First-principles data

Task: estimate the MACE-MPA-0 (machine-learned potential) result for V2PdPtGe2 (Pmc21) (remark: not the ground state).
Answer: B0 165 GPa

Task: estimate the r2SCAN+rVV10 result for CsDySb2Te5 (Pnma).
Answer: B0 25 GPa

Task: estimate the r2SCAN result for monoclinic MgRuO4 (P21/c).
Answer: B0 152 GPa

Task: estimate the PBEsol result for trigonal dimolybdenum nitride (P-31m).
Answer: B0 323 GPa
Experiment gives Mo2N (phase not stated) a bulk modulus of 301 GPa.